{"formula": "Sc2Te", "sg": "I4/mmm", "case": "+3% biaxial strain in the (001) plane, other dimensions held", "xc": "r²SCAN", "lowest optical-branch frequency at the BZ center (negative for an imaginary mode) [cm⁻¹]": 82.99}
{"formula": "BaCaGa4O8", "sg": "Imm2", "xc": "r²SCAN", "O 2p orbital occupancy per atom": 5.1, "oxygen 2p band centre (filled states only, valence band top at zero) [eV]": -1.57}
{"formula": "Y2SeSTe", "sg": "Imm2", "xc": "PBEsol", "arithmetic mean of the Voigt and Reuss shear moduli [GPa]": 23.14, "Hill-averaged Young's modulus [GPa]": 59.14, "alloy formation enthalpy from the Immm parent compounds Y2Se2Te and Y2S2Te [meV per atom]": 11.05, "ν_VRH": 0.278, "vL (polycrystal) [km s⁻¹]": 4.040, "aggregate shear-wave velocity VS [km s⁻¹]": 2.240}
{"formula": "orthorhombic BiVO4(010) on a HfO2(100) [Pca21] substrate", "xc": "r2SCAN+rVV10", "separation work [J m-2]": 2.02, "shortest interfacial contact distance [Å]": 2.27, "interface dipole potential [eV]": -0.67}
{"formula": "Ca3Al2P4", "sg": "C2/c", "case": "hole carriers", "xc": "HSE06+SOC", "thermoelectric power at 300 K and a carrier density of 1e+18 cm⁻³ [μV/K]": 399, "thermoelectric power at 300 K and a carrier density of 1e+19 cm⁻³ [μV/K]": 210, "thermoelectric power at 300 K and a carrier density of 1e+20 cm⁻³ [μV/K]": 71, "thermoelectric power at 300 K and a carrier density of 1e+21 cm⁻³ [μV/K]": 21}
{"formula": "Ta4AuC2As", "sg": "P-6m2", "xc": "r²SCAN", "volume per atom [Å^3/atom]": 14.5}
{"formula": "K3PrTb2Te6", "sg": "C2/m", "xc": "r2SCAN+rVV10", "VB1–VB2 splitting [eV]": 0.00}
{"formula": "Mg3BiSb", "sg": "P3m1", "xc": "r2SCAN+rVV10", "elastic stiffness C11 [GPa]": 77.5, "elastic stiffness C12 [GPa]": 38.8, "elastic stiffness C13 [GPa]": 21.7, "elastic stiffness C33 [GPa]": 84.1, "elastic stiffness C44 [GPa]": 16.6, "elastic stiffness C14 [GPa]": -6.3}
{"formula": "Ag2MgGeS4", "sg": "I-4", "xc": "r²SCAN", "shear modulus G [GPa]": 16, "Young's modulus of elasticity [GPa]": 45}
{"formula": "Ca3VN3", "sg": "Cmcm", "xc": "r2SCAN+SOC", "remark": "The undoped crystal's own electrons and holes change the coefficient by 10 μV/K or more up to 10¹⁹ per cm³ at 900 K, and the second set's often at heavier doping and lower temperature too. Those values hang on the gap, and on giving electrons and holes the same relaxation time. r2SCAN usually makes a gap too narrow. HSE06 gives these bands a gap of 1.89 eV", "Seebeck coefficient at zero doping and T = 600 K [μV/K]": -23, "Seebeck coefficient at zero doping and T = 900 K [μV/K]": 19}
{"formula": "K2Ru3O8", "sg": "C2/m", "xc": "r²SCAN", "hull distance [meV per atom]": 52, "cohesive energy [eV per atom]": 4.66, "D_calc [g/cm³]": 4.40}
{"formula": "Hf2Be17", "sg": "P63/mmc", "xc": "r²SCAN", "reflectance dip wavelength [nm]": 550, "reflectivity at the dip wavelength [%]": 49}